First-principles data

## Lu2CoGaO6 in P21/c
r²SCAN+U results
magnetic moment: 0.00 μB per formula unit

## zinc diphosphide in Pna21
r²SCAN+rVV10 results
total spin moment: 0.00 μB per formula unit

## La5SnBi2 in Pbam
r²SCAN+rVV10 results
net magnetic moment: 0.00 μB/formula unit

## Cu8In4Al4OTe15 in P1
HSEsol results
magnetic moment per formula unit: 0.00 μB

## ZrFeCo4 in F-43m
GAM results
total magnetic moment: 8.32 μB per formula unit

## Zr3BeC3 in R3m
r²SCAN results
net moment: 0.00 μB/formula unit

## TiSnVS6 in P-31c
rev-vdW-DF2 results
net moment: 0.23 μB/formula unit

## Li4ZnO3 in Cm
r²SCANh results
net magnetic moment: 0.00 μB/formula unit

## ScSbTe in P4/nmm
r²SCAN results
magnetic moment per formula unit: 0.00 μB

## Ba2TbWO6 in Fm-3m
r²SCAN results
remark: 4f moments left out; the magnetic order is undecided
total spin moment: 0.00 μB per formula unit

## strontium sulphate in Pmn21
r²SCAN+rVV10 results
magnetic moment per formula unit: 0.00 μB

## KGd2H2S2 in P63/mmc
r²SCAN results
remark: the magnetic order is undecided
magnetic moment: 14.75 μB/formula unit

## chromium trifluoride in R-3c
SCAN results
remark: in its own antiferromagnetic order
total spin moment per formula unit: 0.00 μB

## Ba2AgFeO5 in P4/mmm
r²SCAN results
net magnetic moment per f.u.: 0.00 Bohr magnetons

## Mg4CdTe5 in I-4
HSE results
net moment: 0.00 μB/formula unit

## Ba2OsC2 in I4/mmm
r²SCAN results
remark: the magnetic order is undecided
total spin moment per formula unit: 2.0 μB

## PtSnO in P-1
r²SCAN+rVV10 results
net magnetic moment: 0.00 μB per formula unit

## K3VO3S in P21/m
GGA-PBE results
total moment μ_tot: 0.00 μB per formula unit

## Lu2MoO6 in I-42m
r²SCAN results
total spin moment per formula unit: 0.00 μB

## Na2PtS2 in Cmc21
HSE06+D3 results
magnetic moment: 0.00 μB/formula unit

## MnPt6Zn in P4/mmm
SCAN results
magnetic moment: 4.37 μB/formula unit

## Ag3In2O4 in P-3m1
r²SCAN results
net magnetic moment per f.u.: 0.00 Bohr magnetons

## NiPd2 in R-3m
r²SCAN results
magnetic moment per formula unit: 0.00 μB

## Rb2LiEuBr6 in Fm-3m
r²SCAN+rVV10 results
net magnetic moment per f.u.: 0.00 Bohr magnetons